First-principles data

[DFT-r2SCAN] InAlP2(001)–HfPd3 interface: interfacial energy per unit area (γ_int) = 1.07 J/m2
[r2SCAN+rVV10] Sc5As4Se in Immm: E_f = -1.70 eV/atom
[DFT-r2SCAN] Zr2Co in I4/mcm: one-dimensional rms displacement of Zr atoms at 0 K = 0.039 Å, one-dimensional rms displacement of Co atoms at 0 K = 0.045 Å
[DFT-HSE06] Mg3MoN4 in Pmn21, no. 31: HSE06 hole complexity factor = 2.6, smallest principal hole effective mass (HSE06) = 1.48 m_0, largest principal hole effective mass (HSE06) = 2.73 m_0, minimum vertical separation between the two highest valence bands near the VBM (HSE06) = 0.00 eV, assured p-type complexity factor at the HSE06 level = 1.0, assured hole density-of-states effective mass (HSE06) = 1.89 m_0